When GaN (P63mc) is measured, the refractive index is 2.5 (298 K). r²SCAN with independent particles and HSE06's gap, at long wavelengths predicts that wurtzite GaN has an independent-particle birefringence Δn in the long-wavelength limit of 0.024 and a n(0) (IPA) of 2.22. r²SCAN+U with independent particles and r²SCAN+U's gap, at long wavelengths gives Zn3CoFe8O16 (P-4m2) an independent-particle birefringence Δn in the long-wavelength limit of 0.018 and a n(0) (IPA) of 2.28. r²SCAN with independent particles and HSE06's gap, at long wavelengths gives monoclinic YScO2(O2) (Cm) an independent-particle birefringence Δn in the long-wavelength limit of 0.140 and a n(0) (IPA) of 1.96.